Calculated properties

rhombohedral HoInS₂ in No. 166 / derived from a search for surface states (r2SCAN+rVV10) (remark: 4f levels left out) / semi-local surface gap normalised to the bulk value, Eg,surf/Eg,bulk: 100 %